Calculated properties

Compound, Space group, Functional, Result
Sn4CuFe, #140, r²SCAN, average Bader volume of Fe 14.0 Å3; average Bader volume of Cu 15.0 Å3; average Bader volume of Sn 23.0 Å3
Ga4PdRh2La, #166, r²SCAN, average Bader volume of La 23.7 Å3; average Bader volume of Rh 19.9 Å3; average Bader volume of Pd 15.7 Å3; average Bader volume of Ga 15.4 Å3